1. MoNi7 (Fm-3m), -3% biaxial strain in the (001) plane: PBEsol+DMFT electronic specific heat coefficient C_el/T 30.136 mJ/(mol K²)
2. Ir₃Fe (P6₃/mmc): PBEsol+DMFT (remark: not the ground state) electronic specific heat coefficient C_el/T 24.992 mJ/(mol K²)